r²SCAN+rVV10 predicts that Li2CaI4 [C2/m] has a unit cell volume of 497.4 Å³ and a number of atoms in the cell of 14.
r²SCAN+rVV10 gives BaNd5Te8 [I-4] a unit cell volume of 892.6 Å³ and a number of formula units Z of 2.
r²SCAN gives tetragonal Fe6AlGe [P4/mmm] a unit cell volume (Z = 1) of 97.04 Å³.
PBEsol gives beta-brass (CuZn) [Pm-3m] a unit cell volume of 24.76 Å³ and a number of formula units Z of 1.
SevenNet-l3i5 (machine-learned potential) gives SiAl2 [P-3m1] a unit cell volume (Z = 1) of 47.06 Å³.
PBEsol gives monoclinic TiMo3W2PtCu [Pm] a unit cell volume of 119.5 Å³ and a number of atoms in the cell of 8.
PBEsol predicts that trigonal PbMg2Se2Te [P3m1] has a unit cell volume (Z = 1) of 147.8 Å³ and a volume per atom of 24.63 Å³.
PBE gives cubic Rb3BiF6 [Fm-3m] a unit cell volume (Z = 4) of 969.6 Å³.
r²SCAN predicts that monoclinic Li3InSiTeSe4 [P21] has a unit cell volume of 515.0 Å³ and a number of atoms in the cell of 20.
r²SCAN gives rhombohedral Sr3PuO6 [R-3] a unit cell volume (hexagonal axes) of 1037 Å³, a number of formula units Z of 6 and a volume per atom of 17.28 Å³.
vdW-DF2 predicts that YAlCO [P63mc] has a unit cell volume (Z = 2) of 112.5 Å³.
r²SCAN predicts that hexagonal Li2MgTi3Sb2Te3 [P63mc] has a unit cell volume of 547.1 Å³ and a number of formula units Z of 2.
r²SCAN+rVV10 predicts that cubic Tl2HgPtBr6 [Fm-3m] has a unit cell volume (Z = 4) of 1228 Å³.
r²SCAN gives tetragonal OsBeGe [P4/nmm] a unit cell volume of 76.20 Å³, a number of atoms in the cell of 6 and a volume per atom of 12.70 Å³.
PBEsol predicts that IrIn6 [P4/mmm] has a unit cell volume of 164.9 Å³ and a number of atoms in the cell of 7.
PET-MAD-S 1.6 (machine-learned potential) predicts that tetragonal ZnTiN2 (zinc titanium nitride) [I41/amd] has a unit cell volume (16 atoms) of 157.0 Å³.